DFT results

We ran r2SCAN meta-GGA on intermetallic TiCu2Ga3 in No. 65 and found that its energy above hull is 66 meV/atom, its cohesive energy is 3.74 eV/atom, its states at Fermi level is 0.38 per eV per atom, its unenhanced Sommerfeld coefficient is 5.34 mJ/(mol K²) and its density is 7.59 g/cm³.

When Fe2HfSi2 (iron hafnium silicide) in No. 57 is calculated with PBEsol+DMFT, the electronic heat capacity coefficient γ is 16.590 mJ/(mol K²).

When intermetallic Fr2PbBi2 in No. 12 is calculated with r2SCAN+rVV10, the energy above hull is 35 meV/atom, the states at Fermi level is 0.06 per eV per atom, the unenhanced Sommerfeld coefficient is 0.65 mJ/(mol K²), the density is 7.91 g/cm³ and the formation energy with spin-orbit coupling is -0.420 eV/atom.

We ran r2SCAN meta-GGA on YbMn2Si2 (ytterbium manganese silicide) in No. 139 and found that its energy above hull is 0.0 meV/atom, its cohesive energy is 4.14 eV/atom, its states at Fermi level is 0.56 per eV per atom, its unenhanced Sommerfeld coefficient is 6.60 mJ/(mol K²), its density is 6.74 g/cm³ and its formation energy with spin-orbit coupling is -0.584 eV/atom.

We ran PBEsol+DMFT on LaYNiCu in Amm2 and found that its electronic heat capacity coefficient γ is 7.588 mJ/(mol K²).

We ran r2SCAN meta-GGA on Ca12Be17O29 (calcium beryllium oxide) in No. 216 and found that its isochoric heat capacity (50 K) is 64 J/(mol K), its isochoric heat capacity (100 K) is 290 J/(mol K), its isochoric heat capacity (200 K) is 690 J/(mol K), its isochoric heat capacity (298 K) is 945 J/(mol K), its isochoric heat capacity (600 K) is 1270 J/(mol K) and its isochoric heat capacity (1000 K) is 1375 J/(mol K).

We ran r2SCAN meta-GGA on intermetallic Au9ZnIn2 in No. 2 and found that its energy above hull is 40 meV/atom, its cohesive energy is 3.19 eV/atom, its states at Fermi level is 0.26 per eV per atom, its unenhanced Sommerfeld coefficient is 7.3 mJ/(mol K²), its density is 15.04 g/cm³ and its formation energy with spin-orbit coupling is -0.106 eV/atom.

When Zr2MnRu5Si2 (zirconium manganese ruthenium silicide) in No. 127 is calculated with r2SCAN meta-GGA, the energy above hull is 52 meV/atom, the cohesive energy is 6.19 eV/atom, the states at Fermi level is 0.37 per eV per atom, the unenhanced Sommerfeld coefficient is 8.8 mJ/(mol K²) and the density is 8.79 g/cm³.